- orthorhombic mercury oxide: r2SCAN+rVV10 electrons per atom (filled shells, Hg 5d) 9.7, band centre from the valence band top (filled shells, Hg 5d) -5.66 eV, electrons per atom (filled shells, O 2p) 5.1, band centre from the valence band top (filled shells, O 2p) -2.67 eV
- Mg3AuN (Pm-3m): r2SCAN electrons per atom (filled shells, Au 5d) 9.8, band centre from the Fermi level (filled shells, Au 5d) -4.92 eV, electrons per atom (filled shells, N 2p) 5.0, band centre from the Fermi level (filled shells, N 2p) -3.66 eV
- Na3Eu3AlP4 (P63mc): r2SCAN electrons per atom (filled shells, Eu 5d) 1.5, electrons per atom (filled shells, Eu 4f) 6.9, band centre from the Fermi level (filled shells, Eu 4f) -0.32 eV, electrons per atom (filled shells, Al 3p) 1.8, electrons per atom (filled shells, P 3p) 4.1, band centre from the Fermi level (filled shells, P 3p) -2.79 eV
- K2CaCoF6 (P2/m): r2SCAN+U electrons per atom (filled shells, K 3p) 6.0, band centre from the valence band top (filled shells, K 3p) -12.41 eV, electrons per atom (filled shells, Co 3d) 7.1, band centre from the valence band top (filled shells, Co 3d) -2.10 eV, electrons per atom (filled shells, F 2p) 5.8, band centre from the valence band top (filled shells, F 2p) -3.64 eV
- KTlSe (P2_1/m): r2SCAN+rVV10 electrons per atom (filled shells, K 3p) 6.0, band centre from the valence band top (filled shells, K 3p) -13.98 eV, electrons per atom (filled shells, Tl 6s) 1.8, band centre from the valence band top (filled shells, Tl 6s) -4.92 eV, electrons per atom (filled shells, Tl 6p) 1.2, electrons per atom (filled shells, Se 4p) 4.9
- anticotunnite lithia: r2SCAN electrons per atom (filled shells, O 2p) 5.5, band centre from the valence band top (filled shells, O 2p) -1.40 eV
- La5Ru3Ge2 (I2_13): r2SCAN electrons per atom (filled shells, Ge 4s) 1.4, band centre from the Fermi level (filled shells, Ge 4s) -8.77 eV, electrons per atom (filled shells, Ge 4p) 2.8, band centre from the Fermi level (filled shells, Ge 4p) -2.78 eV
- LaAgZnIn (F-43m): r2SCAN electrons per atom (filled shells, La 5d) 2.7, band centre from the Fermi level (filled shells, La 5d) -2.53 eV, electrons per atom (filled shells, La 4f) 0.2, band centre from the Fermi level (filled shells, La 4f) -1.83 eV, electrons per atom (filled shells, Ag 4d) 9.7, band centre from the Fermi level (filled shells, Ag 4d) -5.33 eV